DFT results

CaMg₂N₂ (calcium magnesium nitride) (No. 164); the Wannier-Mott model (on r²SCAN's masses and permittivity) (remark: by the Wannier-Mott model); theoretical E_b of the optical-gap exciton 0.09 eV